First-principles data

1. rhombohedral Cl2OSU [R3m]: HSE06+D3(BJ) unit-cell volume (hexagonal axes, Z = 3) 347.7 Å³